Simulation summary

Cl substituting for O (ClO) in berlinite (aluminium phosphate) (Wyckoff site 6c, atomic coordinates 0.16, 0.74, 0.78) was studied in r2SCAN with HSE06 band edges, where its zero-phonon line for hole capture in charge state -1 equals 4.82 eV, its relaxation energy for hole capture in charge state -1 equals 2.62 eV, its average phonon energy ⟨ħω⟩ for hole trapping at a defect of charge -1 equals 48 meV, its classical barrier ΔE_b for non-radiative hole capture in the -1 charge state equals 0.46 eV, its PL band maximum ħω_max for radiative capture of a VBM hole in charge state -1 equals 2.20 eV and its spectral width of the emission at room temperature (h⁺ capture, initial q = -1) equals 0.98 eV.
triclinic C9H10ClF2NPd (space group P-1, no. 2) was studied in r2SCAN+rVV10, where its EFG tensor eigenvalue V_zz for N equals -4.93 ×10²¹ V/m², its nitrogen electric field gradient (EFG) asymmetry parameter equals 0.07, its magnitude of C_Q(N) equals 2.43 MHz, its highest zero-field quadrupole resonance frequency of the N nuclei equals 1.87 MHz, its EFG tensor eigenvalue V_zz for Cl equals -11.0 ×10²¹ V/m² and its chlorine electric field gradient (EFG) asymmetry parameter equals 0.87.
trigonal CBTS (space group P3121, no. 152) was studied in r2SCAN meta-GGA, where its pressure shift rate of the highest-frequency vibrational mode equals 7.8 cm-1/GPa, its mode gamma of the highest-energy phonon equals 1.29, its minimum Grüneisen coefficient of vibrational modes with wavenumbers of at least 50 cm-1 equals -0.5 and its bulk modulus (K) equals 59 GPa.
orthorhombic Ag3AsSe4 (space group Pmn21, no. 31) was studied in evGW0 from r2SCAN, where its minimum vertical QP gap in eigenvalue-only self-consistent GW with fixed W (evGW0) equals 1.05 eV.
Within r2SCAN meta-GGA, Ti5Rh6Al (space group Immm) is found to have an EFG tensor eigenvalue V_zz for Al of -0.51 ×10²¹ V/m², an aluminum electric field gradient (EFG) asymmetry parameter of 0.36, a magnitude of C_Q(Al) of 1.81 MHz and a highest zero-field quadrupole resonance frequency of the Al nuclei of 0.529 MHz.
MgTi2Se4 (space group C2/m) was studied in r2SCAN meta-GGA, where its number of 3d electrons per titanium atom in filled states equals 2.7, its normalized first moment of the occupied Ti 3d projected density of states about E_F equals -2.45 eV, its number of 4p electrons per selenium atom in filled states equals 4.8 and its normalized first moment of the occupied Se 4p projected density of states about E_F equals -3.49 eV.
Within r2SCAN meta-GGA, alpha-zinc phosphide(2 0 1) surface (space group P42/nmc, no. 137) (remark: perhaps lowered by a distortion) is found to have a surface energy γ of 0.59 J m⁻².
Within r2SCAN meta-GGA, tetragonal calcium palladium gold arsenide Ca2Pd4AuAs3 (space group P-4m2, no. 115) is found to have an unscreened Drude ħω_p of 4.35 eV, a minimum unscreened plasma energy over polarizations of 3.83 eV, an energy of the lowest-lying plasmon of 13.65 eV, a Q_LSP (−ε′/ε″) at 633 nm of 0.51, a solar absorptance at zero transmittance of 42 % and a luminous transmittance T_lum for a 10 nm thin film of 40 %.
Within r2SCAN with HSE06 band edges, O substituting for N (ON) in pyrite-type GeN2 (chemical potentials set by the host's decomposition products) is found to have a formation energy (E_F = E_g/2) of 1.06 eV.
Within r2SCAN+rVV10, triclinic C12H12Br2CuN2O3 (space group P-1, no. 2) is found to have an average net Bader charge per N atom of -1.33 e, an average net Bader charge per H atom of 0.17 e, an average net Bader charge per Cu atom of 1.12 e, an average net Bader charge per C atom of 0.26 e, an average net Bader charge per O atom of -1.20 e and an average net Bader charge per Br atom of -0.02 e.
Within r2SCAN + SOC, rhombohedral Hf-Fe-Ir compound Hf3Fe8Ir (space group R3m, no. 160) is found to have a magnetic anisotropy energy density of 4.12 MJ/m³, an anisotropy energy E_ani of 0.54 meV per magnetic atom, a magnetic anisotropy field H_K of 8.3 T, a κ (magnetic hardness) of 1.81, an upper limit of the energy product of 314 kJ/m³ and a μ₀M_spin of 1.26 T.
monoclinic lutetium pyrosilicate(0 1 0) surface (space group P21/c, no. 14) (O termination above O and Lu, from the bulk band edges) was studied in HSE06 hybrid DFT, where its surface electron affinity equals 1.75 eV.
orthorhombic indium gallium aluminum antimonide InGaAlSb3 (space group Imm2, no. 44) was studied in r2SCAN+rVV10, where its square root of the per-axis mean-square displacement (MSD) of In at 298 K equals 0.119 Å, its square root of the per-axis mean-square displacement (MSD) of Ga at 298 K equals 0.112 Å, its square root of the per-axis mean-square displacement (MSD) of Al at 298 K equals 0.110 Å and its square root of the per-axis mean-square displacement (MSD) of Sb at 298 K equals 0.105 Å.
orthorhombic cesium cadmium plutonium chloride CsCdPuCl6 (space group Imma, no. 74) was studied in r2SCAN+U, where its E_hull equals 73 meV per atom and its mass density equals 3.46 g cm⁻³.
monoclinic AgSnO(AsO4) (space group C2/c, no. 15) was studied in r2SCAN meta-GGA, where its d_NN(As–O) equals 1.69 Å, its d_NN(Sn–O) equals 1.96 Å and its d_NN(Ag–O) equals 2.29 Å.
Pb2(CO3)F2 (space group Pbcn) was studied in r2SCAN meta-GGA, where its ΔH_f equals -1.90 eV per atom.
Within r2SCAN+rVV10, cubic sodium hafnium antimonide Na8HfSb4 (space group Fd-3m, no. 227) is found to have an average self-force constant of Na of 27 N/m, an average self-force constant of Hf of 204 N/m and an average self-force constant of Sb of 82 N/m.
rhombohedral Y8NTe4S3 (space group R-3m, no. 166) was studied in r2SCAN meta-GGA, where its total DOS at the Fermi energy calculated with SOC equals 0.26 per eV per atom.
Within HSE06 hybrid DFT, monoclinic LiAgSb2Se4 (space group P21/m, no. 11) is found to have a theoretical E_g of 1.62 eV.
Electron transport in monoclinic SbAsSe3 (space group P21/m, no. 11) was studied in HSE06 + SOC, where its highest power factor normalised by the relaxation time at room temperature with a Seebeck coefficient of magnitude no less than 100 microvolts per K equals 3.4 ×10¹⁰ W/(m K² s).
CrMoF5 (space group P21/c) was studied in r2SCAN+U, where its d_NN(Cr–F) equals 1.94 Å and its d_NN(Mo–F) equals 2.02 Å.
tetragonal La-Co-Bi compound La3CoBi (space group I4/mcm, no. 140) was studied in r2SCAN+rVV10, where its bare plasma frequency ω_pl equals 2.52 eV, its Fermi velocity v_F (rms) equals 3.67 ×10⁵ m/s, its bulk resistivity × electron mean free path equals 31.5 ×10⁻¹⁶ Ω m², its ω_p,min equals 2.45 eV, its maximum Drude plasma frequency equals 2.64 eV and its figure of merit ρλ along the optimal transport axis equals 27.9 ×10⁻¹⁶ Ω m².
scheelite-type barium molybdate(0 0 1) surface (space group I41/a, no. 88) was studied in HSE06, as a correction to r2SCAN+rVV10, where its surface IP (HSE06, most stable facet) equals 8.01 eV and its depth of the HSE06 conduction band minimum below the vacuum level equals 2.45 eV.
Within HSE06 hybrid DFT, TaRhS4 (space group Pmn21) is found to have a theoretical E_g of 1.01 eV.
KRe2O4F7 (space group P2/c) was studied in r2SCAN and r2SCAN+rVV10, where its optical dielectric constant equals 2.58, its lattice contribution to the permittivity ε_latt equals 2.57, its refractive index (RI) equals 1.61, its refractive index anisotropy (Δn) equals 0.032, its normal-incidence reflectance below the band gap equals 0.054 and its electronic part of the polarisability (α_el) equals 15.8 Å³ per formula unit.
hexagonal barium niobium oxide Ba4Nb2O9 (space group P63/m, no. 176) was studied in r2SCAN meta-GGA, where its ΔH_f equals -3.15 eV per atom.
Within GGA-PBEsol, trigonal Ni-In compound Ni3In2 (space group P-3m1, no. 164) (lattice parameters set to Au3In2 values) is found to have a DOS near E_F (about ±0.2 eV) of 1.172 states/eV per atom, a spin polarisation of the electronic states near the Fermi level of -29.52 % and a max. atomic spin moment m_s of 0.334 Bohr magnetons.
Within r2SCAN+rVV10 shifted to the HSE06 gap, rhombohedral rubidium lead zinc chloride Rb2PbZnCl6 (space group R-3, no. 148) is found to have an ordinary refractive index at 589 nm of 1.91 and an index of refraction for c-polarized light (589 nm) of 1.88.
The (101) surface of Lu2MoO6 (space group I-42m) (3.9 Å film) was studied in GGA-PBEsol, where its valence band maximum below the vacuum level equals 6.66 eV.
Within r2SCAN meta-GGA, SrCu3Ga2 (space group Cmmm) is found to have a compression modulus of 85 GPa.
orthorhombic Y-Mn-Ga compound YMnGa4 (space group Cmcm, no. 63) was studied in r2SCAN meta-GGA, where its ΔH_f equals -0.41 eV per atom.
Within HSE06 hybrid DFT, monoclinic rubidium zirconium telluride Rb2ZrTe3 (space group P21/c, no. 14) is found to have a theoretical E_g of 0.80 eV.